With r2SCAN with HSE06 band edges, we obtain for S_Al in chalcopyrite AlAgS2 (growth conditions giving the lowest defect formation energy) an E_f(q = 0, EF = E_VBM) of 2.45 eV, an E_f(q = -1, EF = E_VBM) of 3.88 eV, an E_f(q = -2, EF = E_VBM) of 6.30 eV and an E_f(q = -3, EF = E_VBM) of 8.93 eV.

With r2SCAN+rVV10 with HSE06 band edges, we obtain for Cl_S in 3R-MoS2 (space group R3m, rhombohedral) (3a position (0, 0, 0.42), optimal growth conditions for forming this defect) an E_f(q = +1, EF = E_VBM) of 0.56 eV, an E_f(q = 0, EF = E_VBM) of 1.52 eV and an E_f(q = -1, EF = E_VBM) of 3.02 eV.

Calculations on Si_Al in α-AlLi5O4 (growth conditions giving the lowest defect formation energy) with r2SCAN with HSE06 band edges yield an E_f(q = +1, EF = E_VBM) of -4.00 eV.

With r2SCAN with HSE06 band edges, we obtain for Mg_La in rhombohedral La6MoO12 (lanthanum molybdenum oxide) (space group R-3, rhombohedral) (growth conditions giving the lowest defect formation energy) an E_f(q = +2, EF = E_VBM) of 0.12 eV, an E_f(q = +1, EF = E_VBM) of 0.81 eV, an E_f(q = 0, EF = E_VBM) of 2.36 eV and an E_f(q = -1, EF = E_VBM) of 3.39 eV.

Calculations on Se on Te's site in Ag2CdGeTeSe3 (space group Cm) (in the growth that favours it most) with r2SCAN+rVV10 with HSE06 band edges yield an E_f(q = 0, EF = E_VBM) of -0.08 eV and an E_f(q = -1, EF = E_VBM) of 1.37 eV.

Calculations on H_i in tetragonal K2UO4 (potassium uranium oxide) (space group I4/mmm, tetragonal) (growth conditions giving the lowest defect formation energy) with r2SCAN with HSE06 band edges yield an E_f(q = +1, EF = E_VBM) of -1.52 eV, an E_f(q = 0, EF = E_VBM) of 0.93 eV and an E_f(q = -1, EF = E_VBM) of 5.76 eV.

With r2SCAN with HSE06 band edges, we obtain for Mg_Y in hexagonal YZn3N3 (yttrium zinc nitride) (space group P63/mmc, hexagonal) (equilibrated with the crystal's decomposition phases) an E_f(q = 0, EF = E_VBM) of 1.21 eV and an E_f(q = -1, EF = E_VBM) of 1.24 eV.

Calculations on V_Ta in tetragonal Sr2GaTaO6 (strontium gallium tantalum oxide) (space group I4/m, tetragonal) (growth conditions giving the lowest defect formation energy) with r2SCAN with HSE06 band edges yield an E_f(q = -4, EF = E_VBM) of 13.95 eV and an E_f(q = -5, EF = E_VBM) of 15.93 eV.

With r2SCAN with HSE06 band edges, we obtain for V_Se in monoclinic Ga2Cu2Se3S (space group C2, monoclinic) (2a position (0, 0.74, 0), optimal growth conditions for forming this defect) (remark: further charges may be stable) an E_f(q = +2, EF = E_VBM) of 1.51 eV, an E_f(q = +1, EF = E_VBM) of 2.57 eV, an E_f(q = 0, EF = E_VBM) of 1.86 eV, an E_f(q = -1, EF = E_VBM) of 3.27 eV and an E_f(q = -2, EF = E_VBM) of 4.54 eV.

Calculations on O_i in sillenite TiBi12O20 (growth conditions giving the lowest defect formation energy) with r2SCAN with HSE06 band edges (remark: further charges may be stable) yield an E_f(q = +1, EF = E_VBM) of 1.43 eV, an E_f(q = 0, EF = E_VBM) of 2.25 eV, an E_f(q = -1, EF = E_VBM) of 3.78 eV and an E_f(q = -2, EF = E_VBM) of 5.17 eV.

Calculations on H_i in rock salt SrO (space group Fm-3m, cubic) (growth conditions giving the lowest defect formation energy) with r2SCAN with HSE06 band edges yield an E_f(q = +1, EF = E_VBM) of -1.24 eV and an E_f(q = -1, EF = E_VBM) of 5.54 eV.

With r2SCAN with HSE06 band edges, we obtain for Al_Ti in orthorhombic Ca2TiO4 (calcium titanium oxide) (space group Pnma, orthorhombic) (growth conditions giving the lowest defect formation energy) (remark: further charges may be stable) an E_f(q = +1, EF = E_VBM) of 1.16 eV and an E_f(q = -1, EF = E_VBM) of 2.94 eV.